Computed values

Co$_{2}$CaAs$_{2}$ (I4/mmm) by r2SCAN meta-GGA -> vibrational free energy (50 K) 34 meV/atom, vibrational free energy (100 K) 32 meV/atom, vibrational free energy (200 K) 16 meV/atom, vibrational free energy (298 K) -11 meV/atom, vibrational free energy (600 K) -135 meV/atom, vibrational free energy (1000 K) -358 meV/atom
Sr3NiAl3Ge2 (P31m) by HISS -> density of states within about 0.4 eV of the Fermi level 0.341 states/eV per atom
Sn$_{2}$La$_{2}$Sr (P4/mbm) by r2SCAN meta-GGA -> energy of formation -0.81 eV per atom
KHgSb (P63/mmc), electrons by r2SCAN+SOC (remark: The undoped crystal's own electrons and holes change the coefficient by 10 μV/K or more up to 10¹⁸ per cm³ at 300 K, up to 10¹⁹ at 600 K and up to 10¹⁹ at 900 K, and the second set's often at heavier doping and lower temperature too. Those values hang on the gap, and on giving electrons and holes the same relaxation time. r2SCAN usually makes a gap too narrow. HSE06 gives these bands a gap of 0.29 eV) -> Seebeck coefficient at 600 K (doping 1e+18 per cm³) -126 μV/K, Seebeck coefficient at 600 K (doping 1e+19 per cm³) -172 μV/K, Seebeck coefficient at 600 K (doping 1e+20 per cm³) -87 μV/K